Calculated properties

[DFT (r2SCAN)] BaB2C4 (Cmcm): net magnetic moment μ = 0.00 μB/atom